{"formula": "rock-salt lead monoselenide", "sg": "Fm-3m", "case": "(100)-oriented surface", "xc": "r²SCAN+rVV10", "surface IP [eV]": 4.59}